{"formula": "HfCl4", "sg": "#13", "xc": "r2SCAN+rVV10", "volume of the conventional unit cell (10 atoms) [Å³]": 268.3}
{"formula": "ZnAu3GaSe4", "sg": "#6", "xc": "r2SCAN+rVV10", "unit cell volume [Å³]": 1607, "number of atoms in the cell": 72}
{"formula": "Nb", "sg": "Fd-3m", "xc": "HSEsol", "unit cell volume [Å³]": 433.2, "number of atoms in the cell": 24, "volume per atom [Å³]": 18.05}
{"formula": "Mn2Fe5Co", "sg": "#99", "xc": "MEAM (force field)", "cell volume V [Å³]": 93.95, "number of atoms in the cell": 8}
{"formula": "Mg3FeSi4O12", "sg": "Pm", "xc": "r2SCAN+U", "unit cell volume [Å³]": 164.2, "number of atoms in the cell": 20}
{"formula": "WAs", "sg": "I41md", "xc": "PBEsol", "unit cell volume (Z = 4) [Å³]": 128.3}
{"formula": "Au2Ga2S3Te", "sg": "#5", "xc": "HSE06", "unit cell volume [Å³]": 380.0, "number of atoms in the cell": 16}
{"formula": "Nb4CuAl", "sg": "I422", "xc": "SCAN+rVV10", "volume of the unit cell (Z = 2) [Å³]": 197.2}
{"formula": "Ni2AuCuIn2", "sg": "#187", "xc": "r2SCAN+rVV10", "conventional cell volume (6 atoms) [Å³]": 92.11, "volume per atom [Å³]": 15.35}
{"formula": "CdHgSeTe", "sg": "Pmm2", "xc": "r2SCAN", "volume of the conventional unit cell [Å³]": 129.1, "number of atoms in the cell": 4, "volume per atom [Å³]": 32.28}
{"formula": "Ge3Si", "sg": "#187", "xc": "r2SCAN", "cell volume V [Å³]": 176.4, "number of formula units Z": 2}
{"formula": "Cd4SbAsI2", "sg": "#82", "xc": "HSE06", "unit-cell volume [Å³]": 583.2, "number of atoms in the cell": 16}
{"formula": "CuAu-ordered GaAlN2", "sg": "P-4m2", "xc": "PET-MAD-S 1.6 (machine-learned potential)", "volume of the unit cell [Å³]": 43.62, "number of formula units Z": 1}
{"formula": "NaMgF3", "sg": "#62", "xc": "r2SCAN", "volume of the unit cell (20 atoms) [Å³]": 222.4}
{"formula": "Al3InGaP3As2", "sg": "#6", "xc": "MACE-MPA-0 (machine-learned potential)", "volume of the unit cell [Å³]": 457.7, "number of formula units Z": 2}
{"formula": "half-Heusler MnPtSn", "xc": "B3LYP", "volume of the unit cell [Å³]": 255.2, "number of formula units Z": 4}